Simulation summary

When AgInPd₃Sr (P-6m2, #187) is calculated with r2SCAN, the average volume per atom is 20.4 Å^3/atom. We ran r2SCAN+rVV10 on Rb2AsCl5 (I4mm) and found that its mean Rb Bader volume is 27.5 Å^3, its mean As Bader volume is 17.2 Å^3 and its mean Cl Bader volume is 31.4 Å^3. When CrPdRh₂ (P4/mmm, #123) is calculated with r2SCAN, the interband contribution to ε_2 at 3 eV is 19 and the interband contribution to ε_2 at 5 eV is 5.9. We ran r2SCAN on BaIr2Cd (R-3m) and found that its lowest q = 0 optical phonon frequency ν_opt (minus sign if imaginary) is 38.86 cm-1. We ran r2SCAN on anti-rutile dititanium nitride and found that its superconducting gap Δ is 0.035 meV, its λ_L is 58 nm, its coherence length in the superconducting state is 1700 nm, its renormalized Sommerfeld coefficient γ_0(1 + λ_ep) is 4.3 mJ/(K² mol of formula units), its electronic density of states N(E_F) for both spin directions is 0.45 per eV per atom and its plasma frequency is 3.9 eV. When Au₃Zn₂Zr (P-3m1, #164) is calculated with r2SCAN, the interband contribution to ε_2 at 0.5 eV is 107, the interband contribution to ε_2 at 0.75 eV is 59, the interband contribution to ε_2 at 1 eV is 49, the interband contribution to ε_2 at 1.25 eV is 32, the interband contribution to ε_2 at 1.5 eV is 26 and the interband contribution to ε_2 at 2 eV is 18. We ran r2SCAN with HSE06 band edges on a silver vacancy in chalcopyrite AGSe (I-42d, #122) (under the most favorable growth conditions for the defect) and found that its formation energy E_f of the defect with charge +1 for a Fermi level at the top of the valence band is 1.22 eV, its formation energy E_f of the defect with charge 0 for a Fermi level at the top of the valence band is 0.67 eV and its formation energy E_f of the defect with charge -1 for a Fermi level at the top of the valence band is 0.72 eV. We ran r2SCAN on beryllium incorporated on the gallium sublattice paired with a gallium vacancy in ZB gallium(III) arsenide (remark: Be_Ga–v_Ga can rearrange into a lower defect) and found that its double acceptor level (-2/-1) above E_v is 0.27 eV, its triple acceptor level (-3/-2) above E_v is 0.51 eV and its transition level (-4/-3) above E_v is 1.04 eV. We ran HISS on the (001) surface of ZrNiGe (Pnma) (3.6 Å film) (remark: doubtful: it includes the strain energy of another functional's geometry) and found that its specific surface energy is 2.36 J/m2. When CoFe₅Pd₄ (Cmmm, #65) is calculated with SCAN+rVV10, the magnetic moment is 1.81 μB/atom. When AlBa (P6₃/mmc, #194) is calculated with r2SCAN+rVV10, the Re(ε) at 633 nm is -2.3 and the imaginary dielectric function ε_2(633 nm) is 14. We ran HSE06 with spin–orbit coupling on mobile holes (h⁺) in monoclinic lanthanum disulfide and found that its Seebeck coefficient (1e+18 cm⁻³ doping, 600 K) is 655 μV/K, its Seebeck coefficient (1e+19 cm⁻³ doping, 600 K) is 457 μV/K, its Seebeck coefficient (1e+20 cm⁻³ doping, 600 K) is 260 μV/K and its Seebeck coefficient (1e+21 cm⁻³ doping, 600 K) is 74 μV/K. We ran r2SCAN on GeIr₄MgZn₂ (P4/mmm, #123) and found that its reflection dip wavelength λ_dip is 690 nm and its R at the reflectance dip is 44 %. We ran r2SCAN+rVV10 on C17H15BrO3 (P-1) and found that its electric field gradient V_zz at Br is 75.7 ×10²¹ V/m², its η_Q(Br) is 0.14, its Br quadrupolar coupling constant C_Q (absolute value) is 565 MHz and its Br NQR frequency ν_NQR (highest line) is 283 MHz. We ran r2SCAN with spin–orbit coupling on AsNdPd (P6₃/mmc, #194) (remark: The undoped crystal's own electrons and holes change the coefficient by 10 μV/K or more up to 10²⁰ per cm³ at 300 K, up to 10²¹ at 600 K and up to 10²¹ at 900 K, and the second set's often at heavier doping and lower temperature too. Those values, of which some even have their sign reversed, hang on the overlap, and on giving electrons and holes the same relaxation time. r2SCAN can close a real gap. In the DFT code and without spin-orbit coupling, HSE06 gives these bands no gap) and found that its Seebeck coefficient at zero doping and 300 K with 1/τ(E) ∝ DOS(E) is 66 μV/K, its Seebeck coefficient at zero doping and 600 K with 1/τ(E) ∝ DOS(E) is 103 μV/K and its Seebeck coefficient at zero doping and 900 K with 1/τ(E) ∝ DOS(E) is 92 μV/K. We ran r2SCAN on Hf7Sb2As2 (Imm2) and found that its Hf 5d orbital occupancy per atom is 3.2, its centroid of the occupied Hf 5d PDOS (E_F = 0) is -2.07 eV, its Sb 5s orbital occupancy per atom is 1.4, its centroid of the occupied Sb 5s PDOS (E_F = 0) is -10.26 eV, its Sb 5p orbital occupancy per atom is 3.6 and its centroid of the occupied Sb 5p PDOS (E_F = 0) is -3.56 eV. When monoclinic Cr₂K₃NaO₈ is calculated with r2SCAN shifted to the HSE06 gap, the refractive index n_a at 589 nm is 1.89, the refractive index n_b at 589 nm is 1.90 and the c-axis refractive index at 589 nm is 1.93. Experiment gives Cr2K3NaO8 (hexagonal, P-3m1) a refractive index of 1.7278 (at 589 nm, in the basal plane) and a refractive index of 1.7361 (at 589 nm, along c). We ran r2SCAN on Pd₆Pt₁₂Rh (R-3, #148) and found that its 4d-projected local density of states at the Fermi level per eV per rhodium atom is 1.49, its 4d-projected local density of states at the Fermi level per eV per palladium atom is 1.25 and its 5d-projected local density of states at the Fermi level per eV per platinum atom is 1.32. We ran r2SCAN with HSE06 band edges on a nitrogen vacancy in N₃WY (P2₁/m, #11) (Wyckoff position 2e at (0.56, 0.25, 0.66)) (remark: further charges may be stable) and found that its full width at half maximum of the emission band at room temperature for hole capture at charge +2 is 0.54 eV. When chalcopyrite BeCN2 (I-42d) is calculated with HSE06, the average volume per atom is 6.0 Å^3/atom. We ran r2SCAN on AlBiMg₆ (Amm2, #38) and found that its mean net atomic charge of Al from Bader analysis is -2.28 e and its mean net atomic charge of Bi from Bader analysis is -2.30 e. When Ag₃In₈Y₃ (Immm, #71) is calculated with r2SCAN, the small-sphere absorption in water over the 400–700 nm range is 12 μm²/μm³ and the small-sphere absorption in water over the 700–1350 nm range is 3.6 μm²/μm³. We ran r2SCAN on AsBiHg₃Na₂Rb (P3m1, #156) and found that its heat of formation is -0.23 eV atom⁻¹. We ran r2SCAN on MgTiN2 (R-3m) (remark: without LO-TO splitting) and found that its highest-frequency Γ mode without LO–TO splitting is 697 cm-1. When Na3FeSe3 (P21/c) is calculated with r2SCAN, the Pugh's ductility index (B/G) is 2.12, the longitudinal wave speed c_L is 3.40 km s⁻¹, the transverse sound velocity is 1.83 km s⁻¹, the average speed of sound is 2.04 km s⁻¹, the Debye temp. is 209 K and the minimum lattice thermal conductivity κ_min is 0.46 W/m-K. We ran HSE06 on NiO₁₂Pu₃Tl₂ (C2/m, #12) and found that its computed energy band gap is 2.13 eV. We ran r2SCAN shifted to the HSE06 gap on NaPrO2 (I41/amd) (remark: 4f levels left out) and found that its direct absorption onset at α = 1 μm⁻¹ is 4.97 eV, its computed offset of the absorption onset above the band gap is 0.23 eV, its direct absorption onset at α = 10 μm⁻¹ is 5.91 eV, its direct optical absorption coefficient α at λ = 589 nm is 0.00 per μm and its ideal solar cell efficiency for a 0.5 μm thick absorber with direct absorption only is 0.0 %. We ran r2SCAN+rVV10 on Cl₆LiNaPb₂ (R3, #146) and found that its electron density-of-states effective mass is 5.5 m_e, its electron effective density of states (Nc) at room temperature is 3.2e+20 cm⁻³, its splitting between the lowest and second-lowest conduction bands is 0.04 eV, its effective mass of holes is 3.0 m_e, its m_h* (DOS) is 3.2 m_e and its VB effective density of states at room temperature is 1.4e+20 cm⁻³. We ran r2SCAN+rVV10 with HSE06 band edges on a Zn₂SnO₄(100) [Imma] [spinel (110)]/BeSe(110) [F-43m] junction and found that its valence band step from the substrate to the film is -1.58 eV and its conduction band step from the substrate to the film is -2.10 eV. We ran HSE06 on magnesium incorporated on the silicon sublattice paired with lithium in an interstitial position in alpha-quartz silicon dioxide (P3₂21, #154) (remark: the host may rearrange around Mg_Si–Li_i(+2); the host may rearrange around Mg_Si(+1); a lower state of Mg_Si(+1) may be missing) and found that its pair binding energy (energy cost of separating the pair) for Fermi level at the valence band maximum is 0.03 eV. We ran r2SCAN+D3(BJ) on SiCl4 (C2/c) (remark: doubtful) and found that its hole effective mass (harmonic mean over directions) is 3.733 m_e. When a tin antisite on the calcium site in dolomite-type B₂CaO₆Sn is calculated with HSE06 (remark: further charges may be stable), the transition level (0/+2) above E_v is 2.85 eV and the transition level (0/+2) below E_c is 3.03 eV.